Computed values

Calculations on orthorhombic HfOsSi [#46] with r2SCAN yield a modulus of elasticity in shear of 132 GPa and an E-modulus of 334 GPa.
Calculations on orthorhombic In2LuS4 [#74] with r2SCAN+rVV10 yield a modulus of elasticity in shear of 11 GPa and an E-modulus of 32 GPa.
Calculations on orthorhombic Pb3SnTe4 [#65] with r2SCAN+rVV10 yield a modulus of elasticity in shear of 29 GPa and an E-modulus of 71 GPa.
Calculations on tetragonal dicobalt boride (Co2B) [#140] with r2SCAN yield a modulus of elasticity in shear of 134 GPa and an E-modulus of 346 GPa.
With r2SCAN, we obtain for Ca5PdGa2 [I4/mcm] a modulus of elasticity in shear of 10.8 GPa, an E-modulus of 29.3 GPa, a ν of 0.36, a density of 3.31 g cm⁻³, a hydrostatic bulk modulus of 35.5 GPa and a universal anisotropic index of 3.3.
With r2SCAN, we obtain for monoclinic AlGe3Ni4 [#8] a modulus of elasticity in shear of 72 GPa and an E-modulus of 187 GPa.
With r2SCAN, we obtain for orthorhombic BaHo2O5Zn [#62] a modulus of elasticity in shear of 71.4 GPa, an E-modulus of 184 GPa, a ν of 0.29, a density of 8.31 g cm⁻³, a hydrostatic bulk modulus of 143 GPa and a universal anisotropic index of 0.63.
With r2SCAN, we obtain for CuAu-I-type platinum manganese a modulus of elasticity in shear of 95.1 GPa, an E-modulus of 243 GPa, a ν of 0.28, a density of 14.1 g cm⁻³, a hydrostatic bulk modulus of 182 GPa and a universal anisotropic index of 0.45.